crystal; symmetry; functional; cell volume V (Z = 2) [Å³]; volume per atom [Å³]
yttrium palladium germanide (YPd2Ge2); I4/mmm, No. 139; r2SCAN meta-GGA; 182.1; 18.21